Ba4Se (Pm-3m) by r2SCAN+rVV10 -> states at the Fermi level per eV per atom of its element (Ba 5d) 1.11, states at the Fermi level per eV per atom of its element (Se 4p) 0.067
C6H8CdClO3P (C2/c) by r2SCAN+rVV10 -> energy above hull 132 meV/atom, cohesive energy 4.59 eV/atom, density 2.39 g/cm³
TiCoSi4 (R-3m), (11-20) surface, 7.2 Å film by optB86b-vdW (remark: doubtful: it includes the strain energy of another functional's geometry) -> surface energy 1.97 J/m²
KAlTe2(101) (I-42d) by r2SCAN+rVV10 (remark: from the mean of two faces 1.4 eV apart; about 0.4 eV more on a face of like energy) -> surface semilocal ionisation energy 5.00 eV, surface semilocal electron affinity 2.25 eV